Computed values

HSE06+D3(BJ) run on GeBiTe3 in R-3 finished: lowest optical-branch frequency at the BZ center (negative for an imaginary mode) = 31.57 cm-1
PET-OMAD-S (machine-learned potential) run on InPd2Ti in Fm-3m finished: lowest optical-branch frequency at the BZ center (negative for an imaginary mode) = 91.64 cm-1